DFT results

## Mg3Sb2 (space group P-3m1)
DFT-LDA results
unit cell volume (Z = 1): 127.1 Å³
volume per atom: 25.42 Å³

## silver (Ag) (space group Cmcm)
PET-OMat-S (machine-learned potential) results
unit cell volume: 75.02 Å³
number of atoms in the cell: 4

## Sr₄N₂Te (space group P2/m)
r²SCAN+rVV10 results
unit cell volume (7 atoms): 201.6 Å³

## ZrGeTe₃ (space group C2/m)
r²SCAN+rVV10 results
unit cell volume: 620.4 Å³
number of formula units Z: 4
volume per atom: 31.02 Å³

## NaBiSe₂ (space group R-3m)
MACE-MPA-0 (machine-learned potential) results
unit cell volume (hexagonal axes, 12 atoms): 332.3 Å³

## Sr₃Cu₄Tc₂O₅S₄ (space group C2/m)
r²SCAN results
unit cell volume (36 atoms): 553.7 Å³
volume per atom: 15.38 Å³

## LiNpCl6 (space group C2/m)
r²SCAN+rVV10 results
unit cell volume: 412.3 Å³
number of atoms in the cell: 16

## rock-salt calcium sulfide
GGA-PBEsol results
unit cell volume (8 atoms): 179.3 Å³
volume per atom: 22.42 Å³